* perovskite BaZrS3 [Pnma], K on Ba's site: r2SCAN+rVV10 with HSE06 band edges (remark: further charges may be stable) ε(1+/1-) − E_v 0.40 eV, E_c − ε(1+/1-) 1.41 eV
* SrPd5 intermetallic [P6/mmm]: r2SCAN rms Fermi velocity 0.42 ×10⁶ m/s, logarithmic moment ω_ln of the Eliashberg function 10 meV, α²F(ω)/ω-weighted RMS phonon energy 13 meV, λ⟨(ħω)²⟩ 63 meV², λ-weighted median phonon energy 10 meV, highest phonon energy ħω_max 33 meV
* KTl2TiCl6 (potassium thallium titanium chloride) [P-1]: r2SCAN+U+rVV10 Weiss constant θ -0.50 K
* Ag4TeO5 [I4/m], (001) face, 3.9 Å thick film: PBEsol surface electron affinity 5.5 eV